Calculated properties

CaCu2GeSe4 (I-42m) by r2SCAN => nearest neighbours (Ge–Se) 2.38 Å, nearest neighbours (Cu–Se) 2.45 Å, nearest neighbours (Ca–Se) 2.85 Å
Y2In3Sn (Pmm2) by r2SCAN => nearest neighbours (In–In) 2.86 Å, nearest neighbours (In–Sn) 2.90 Å, nearest neighbours (Y–In) 3.34 Å
RbTmO2 (R-3m), Tm_Rb by r2SCAN with HSE06 band edges (remark: further charges may be stable) => emission width at 300 K (hole capture at charge +1) 0.66 eV
VOF (Pnma) by r2SCAN+U => hole mass (along a) 3.6 m_e, hole mass (along c) 4.8 m_e, hole mass (along b) 10 m_e
Ir on AlP (110) by r2SCAN with HSE06 band edges (remark: this method failed a lab check: a barrier's change between two contacts on one III–V crystal; this method failed a lab check: a barrier's change between two nitrides or other such compounds on Si or Ge) => electron barrier 0.48 eV, hole barrier 1.78 eV
Pt10CuNi (Imm2) by EAM (force field) => transverse speed of sound in a polycrystal 1.770 km/s, elastic Debye temperature 244.5 K
SbSeF (P3m1) by r2SCAN+rVV10 => electrons per atom (filled shells, Sb 5s) 1.9, band centre from the valence band top (filled shells, Sb 5s) -7.67 eV, electrons per atom (filled shells, Sb 5p) 1.8, band centre from the valence band top (filled shells, Sb 5p) -3.61 eV, electrons per atom (filled shells, Se 4p) 4.4, band centre from the valence band top (filled shells, Se 4p) -2.48 eV
SrInP (Pnma) by r2SCAN+rVV10 => quadrupole coupling size (In) 224 MHz, highest NQR line (In) 36.8 MHz, field gradient Vzz (P) 6.87 ×10²¹ V/m², field gradient's asymmetry (P) 0.41